Calculated properties

Formula & Space group & Case & Theory & Remark & Result \\
\hline
hawleyite (cadmium(II) sulfide) & - & Er replacing Cd (Er_{Cd}), in the growth environment that most promotes this defect & r2SCAN with HSE06 band edges & further charges may be stable & formation energy at the VBM for charge state +1 -0.93 eV; formation energy at the VBM for charge state 0 1.15 eV \\
Hf1 Li1 Rb1 S3 & Cmcm & Al replacing Hf (Al_{Hf}), in the growth environment that most promotes this defect & r2SCAN with HSE06 band edges & - & formation energy at the VBM for charge state +1 1.45 eV; formation energy at the VBM for charge state 0 1.95 eV; formation energy at the VBM for charge state -1 2.65 eV \\
2H-barium nickelate & - & interstitial Ni (Ni_{i}), in the growth environment that most promotes this defect & r2SCAN with HSE06 band edges & - & formation energy at the VBM for charge state +2 -2.27 eV; formation energy at the VBM for charge state +1 -0.32 eV; formation energy at the VBM for charge state -1 4.32 eV; formation energy at the VBM for charge state -2 7.20 eV \\
Ag1 Ga1 Se4 Si1 & I-4 & Mg replacing Ga (Mg_{Ga}), in the growth environment that most promotes this defect & r2SCAN+rVV10 with HSE06 band edges & - & formation energy at the VBM for charge state 0 1.18 eV; formation energy at the VBM for charge state -1 1.32 eV \\
At5 Br3 K8 & R-3m & interstitial Br (Br_{i}), in the growth environment that most promotes this defect & r2SCAN+rVV10 with HSE06 band edges & - & formation energy at the VBM for charge state +1 -0.06 eV; formation energy at the VBM for charge state 0 1.40 eV; formation energy at the VBM for charge state -1 3.30 eV \\
Cu2 Te3 Ti1 & C2/m & interstitial Te (Te_{i}), in the growth environment that most promotes this defect & r2SCAN with HSE06 band edges & further charges may be stable & formation energy at the VBM for charge state 0 2.10 eV \\
Bi2 S2 Te1 & R3m & interstitial Te (Te_{i}), in the growth environment that most promotes this defect & r2SCAN+rVV10 with HSE06 band edges & further charges may be stable & formation energy at the VBM for charge state +4 -0.70 eV; formation energy at the VBM for charge state +3 0.39 eV; formation energy at the VBM for charge state +2 0.67 eV; formation energy at the VBM for charge state -1 3.64 eV \\
InAsSe3 & Cmc21 & In on As's site, in the growth that favours it most & r2SCAN+rVV10 with HSE06 band edges & further charges may be stable & formation energy at the VBM for charge state 0 0.04 eV; formation energy at the VBM for charge state -1 1.43 eV; formation energy at the VBM for charge state -2 2.72 eV \\
AgCu2TaSe4 & P-42m & V on Ta's site, in the growth that favours it most & r2SCAN+rVV10 with HSE06 band edges & - & formation energy at the VBM for charge state 0 0.24 eV; formation energy at the VBM for charge state -1 1.96 eV; formation energy at the VBM for charge state -2 4.48 eV \\
α-stannous oxide & P4/nmm & Mg replacing Sn (Mg_{Sn}), in the growth environment that most promotes this defect & r2SCAN+rVV10 with HSE06 band edges & - & formation energy at the VBM for charge state 0 0.94 eV \\
N2 O3 Zr3 & Cm & F replacing O (F_{O}), Wyckoff 2a (0.9, 0, 0.55), at the chemical potential limit that most favors the defect & r2SCAN with HSE06 band edges & further charges may be stable & formation energy at the VBM for charge state +1 -2.36 eV; formation energy at the VBM for charge state 0 1.48 eV \\
BaTe3 & P-421m & As on Te's site, site 2c at 0 0.5 0.12, in the growth that favours it most & r2SCAN+rVV10 with HSE06 band edges & further charges may be stable & formation energy at the VBM for charge state +1 0.21 eV; formation energy at the VBM for charge state -1 1.36 eV \\
kesterite Ag2ZnGeSe4 & - & vacancy on the Zn sublattice (V_{Zn}), in the growth environment that most promotes this defect & r2SCAN with HSE06 band edges & further charges may be stable & formation energy at the VBM for charge state +2 1.67 eV; formation energy at the VBM for charge state +1 1.57 eV; formation energy at the VBM for charge state 0 1.35 eV; formation energy at the VBM for charge state -1 1.67 eV; formation energy at the VBM for charge state -2 1.97 eV \\
Ge1 O8 Y4 & Pnma & N replacing O (N_{O}), Wyckoff 4c, x = 0.4, y = 0.25, z = 0.31, in the chemical potential limit that most favors the defect & r2SCAN with HSE06 band edges & - & formation energy at the VBM for charge state +2 0.66 eV; formation energy at the VBM for charge state +1 1.68 eV; formation energy at the VBM for charge state 0 3.17 eV; formation energy at the VBM for charge state -1 4.73 eV \\
CaSnF6 & R-3 & Sb on Sn's site, in the growth that favours it most & r2SCAN with HSE06 band edges & - & formation energy at the VBM for charge state +1 -4.68 eV; formation energy at the VBM for charge state -1 6.98 eV \\
K3OI & Pm-3m & K vacancy, in the growth that favours it most & r2SCAN+rVV10 with HSE06 band edges & further charges may be stable & formation energy at the VBM for charge state 0 0.78 eV; formation energy at the VBM for charge state -1 1.80 eV \\